Calculated properties

Crystal & Space group & Theory & Result \\
\hline
NbTaRuC & P$\bar{6}$m2, hexagonal & PET-OMAD-S (machine-learned potential) & cell volume V (8 atoms) 108.2 Å³ \\
NiAs-type NbS & P6$_3$/mmc, hexagonal & HSEsol & unit cell volume 59.57 Å³; number of atoms in the cell 4; volume per atom 14.89 Å³ \\
CrB-type ScGa & - & HSE06 & unit cell volume (Z = 4) 160.9 Å³ \\
Bi2Nb2Te3Se5 & Pm & PBE+D3(BJ) & volume of the unit cell 331.2 Å³; number of formula units Z 1; volume per atom 27.60 Å³ \\
Y2ScN3 & P-3m1 & HSE06 & volume of the unit cell 80.68 Å³; number of formula units Z 1 \\
Ce$_2$O$_2$Te & I4/mmm, tetragonal & MACE-MPA-0 (machine-learned potential) & unit cell volume (10 atoms) 210.3 Å³; volume per atom 21.03 Å³ \\
ThIrSb & Pnma & r2SCAN & conventional cell volume 274.3 Å³; number of formula units Z 4 \\
Au$_3$AsSe$_4$ & P$\bar{4}$3m, cubic & HSE06 & unit-cell volume (8 atoms) 180.5 Å³ \\
WMoGeSi$_3$ & P4mm, tetragonal & PET-OMat-S (machine-learned potential) & volume of the conventional unit cell 84.27 Å³; number of atoms in the cell 6; volume per atom 14.05 Å³ \\
Ti$_5$Rh & Cmmm, orthorhombic & r2SCAN & conventional cell volume 194.9 Å³; number of formula units Z 2 \\
C7H4AgNO2S2 & P21/c & r2SCAN+rVV10 & unit cell volume (Z = 4) 803.8 Å³; volume per atom 11.82 Å³ \\
Ga$_2$BiSbO$_8$ & Cmmm, orthorhombic & r2SCAN+D4 & volume of the unit cell (24 atoms) 267.4 Å³; volume per atom 11.14 Å³ \\
Fe3CoPd4Ni4 & Pmm2 & PBEsol & conventional cell volume (Z = 1) 146.0 Å³; volume per atom 12.17 Å³ \\
Nb$_3$Ga$_2$ & P4/mbm, tetragonal & r2SCAN+rVV10 & cell volume (10 atoms) 166.1 Å³ \\
Ni$_2$B & Fm$\bar{3}$m, cubic & r2SCAN & unit cell volume (Z = 4) 111.7 Å³; volume per atom 9.310 Å³ \\
RuNb$_2$Cr$_2$N$_5$ & Imm2, orthorhombic & MACE-MPA-0 (machine-learned potential) & cell volume (20 atoms) 198.0 Å³; volume per atom 9.899 Å³ \\